DFT results

SrSn2Te3 (C2/m), (010) surface, 20.5 Å film by r2SCAN+SOC → conduction band minimum below the vacuum level 4.8 eV